DFT results

Formula & Space group & Method & Remark & Result \\
\hline
Ag2SbSe3 & Cmc21 & r2SCAN+rVV10 & - & unit cell volume (Z = 4) 677.3 Å³ \\
MnZn & Pm$\bar{3}$m & GGA-PBEsol & not the ground state & unit cell volume 25.43 Å³; number of formula units Z 1 \\
BaCu$_3$Ga$_5$ & R$\bar{3}$m & r²SCAN & - & unit cell volume (hexagonal axes) 976.3 Å³; number of formula units Z 6 \\
MgCdSSe & P3m1 & MACE-MPA-0 (machine-learned potential) & - & unit cell volume 106.8 Å³; number of formula units Z 1; volume per atom 26.70 Å³ \\
CaPbS$_2$ & I4$_1$/amd & vdW-DF-cx & - & unit cell volume (16 atoms) 390.2 Å³ \\
Na2AlMoF6 & I4/mmm & r2SCAN+U & - & unit cell volume 309.6 Å³; number of atoms in the cell 20; volume per atom 15.48 Å³ \\
MgTe & Fm-3m & DFT-LDA & - & unit cell volume 200.8 Å³; number of formula units Z 4 \\
C$_6$H$_{10}$F$_6$N$_2$Si & P2/c & r2SCAN+rVV10 & - & unit cell volume (50 atoms) 450.5 Å³; volume per atom 9.010 Å³ \\